With DFT-r2SCAN, we obtain for RhAu3Sn6 (No. 14) an energy above hull (E_hull) of 56 meV/atom, a cohesive energy of 3.68 eV per atom, a N(EF) of 0.38 per eV per atom, a Sommerfeld constant without mass enhancement of 9.0 mJ/(mol K²), a density ρ of 10.22 g/cc and a formation energy per atom including spin-orbit coupling of -0.154 eV per atom.
Calculations on NaTlTe2 (No. 187) with r2SCAN+rVV10 yield an energy above hull (E_hull) of 57 meV/atom, a cohesive energy of 2.64 eV per atom, a N(EF) of 0.013 per eV per atom, a Sommerfeld constant without mass enhancement of 0.12 mJ/(mol K²), a density ρ of 5.72 g/cc and a formation energy per atom including spin-orbit coupling of -0.485 eV per atom.
With PBEsol+DMFT, we obtain for ZrCr3Mo3P4 (P-6m2) a linear specific heat coefficient γ of 31.24 mJ/(mol K²).
Calculations on Y4FePd (C2/c) with DFT-r2SCAN yield an energy above hull (E_hull) of 118 meV/atom, a cohesive energy of 4.41 eV per atom, a N(EF) of 0.80 per eV per atom, a Sommerfeld constant without mass enhancement of 11.28 mJ/(mol K²) and a density ρ of 5.50 g/cc.
With DFT-r2SCAN, we obtain for PtRhF6 (No. 2) a lattice vibrational entropy at 50 K of 14.4 J/(mol K), a lattice vibrational entropy at 100 K of 50.4 J/(mol K), a lattice vibrational entropy at 200 K of 123.2 J/(mol K), a lattice vibrational entropy at 298 K of 182.4 J/(mol K), a lattice vibrational entropy at 600 K of 307.2 J/(mol K) and a lattice vibrational entropy at 1000 K of 405.6 J/(mol K).
Calculations on Ti2Pd3 (Cmcm) with r2SCAN, harmonic, at constant volume yield a harmonic heat capacity CV at 298 K (r2SCAN) of 118.5 J/(mol K).
Calculations on LaTiPt2Cu (No. 119) with DFT-r2SCAN yield an energy above hull (E_hull) of 106 meV/atom, a cohesive energy of 5.59 eV per atom, a N(EF) of 0.79 per eV per atom, a Sommerfeld constant without mass enhancement of 9.25 mJ/(mol K²), a density ρ of 11.01 g/cc and a formation energy per atom including spin-orbit coupling of -0.802 eV per atom.
With r2SCAN+U, we obtain for Sr3LaMn4O12 (No. 111) an energy above hull (E_hull) of 10 meV/atom, a N(EF) of 0.10 per eV per atom, a Sommerfeld constant without mass enhancement of 4.8 mJ/(mol K²) and a density ρ of 5.99 g/cc.